crystal & symmetry & functional & remark & result \\
\hline
Nb2Ru3Si2 & R3m & r2SCAN + SOC & The undoped crystal's own electrons and holes change the coefficient by 10 μV/K or more up to 10¹⁸ per cm³ at 300 K, up to 10²⁰ at 600 K and up to 10²⁰ at 900 K, and the second set's often at heavier doping and lower temperature too. Those values, of which some even have their sign reversed, hang on the gap, and on giving electrons and holes the same relaxation time. HSE06 gives these bands a gap of 0.65 eV & intrinsic σ/τ along the a axis at 300 K 0.045 ×10¹⁸ per Ω m s; intrinsic σ/τ along the a axis at 600 K 1.1 ×10¹⁸ per Ω m s; intrinsic σ/τ along the a axis at 900 K 4.0 ×10¹⁸ per Ω m s; undoped conductivity σ along lattice vector c divided by scattering time τ at 300 K 0.037 ×10¹⁸ per Ω m s; undoped conductivity σ along lattice vector c divided by scattering time τ at 600 K 0.97 ×10¹⁸ per Ω m s; undoped conductivity σ along lattice vector c divided by scattering time τ at 900 K 4.0 ×10¹⁸ per Ω m s \\
Na2Mn2O3 & P4_32_12, No. 96 & r2SCAN+U shifted to the HSE06 gap & - & calculated absorption threshold measured from the band-gap energy 0.25 eV; direct-transition absorption onset at α = 10 × 10⁴ cm⁻¹ 4.67 eV; linear absorption coefficient (direct transitions, 589 nm) 0.00 per μm; ideal solar conversion efficiency of a 0.5 micron thick PV cell without phonon-assisted absorption 13.2 % \\